Computed values

- Sr-Ag-In compound SrAg8In3 in R3m: r²SCAN colour CIELAB (L*) 89, colour CIELAB (a*) -1, colour CIELAB (b*) 4, colour CIELAB (C*) 5
- Cd2SnZn2Te5 (cadmium tin zinc telluride) in Cm, neutral V_Te defect (next to 3 Cd and 1 Zn), 30-atom supercell: HSE theoretical widest gap near the Fermi level 1.136 eV, theoretical gap between filled and empty levels 1.136 eV